Computed values

| Formula | Theory | Theoretical energy gap of PtTe₂ [eV] | Theoretical energy gap of WTe₂ [eV] |
|---|---|---|---|
| tungsten ditelluride/platinum ditelluride van der Waals heterostructure | HSE06 with r2SCAN's spin-orbit shift | 0.646 | 1.14 |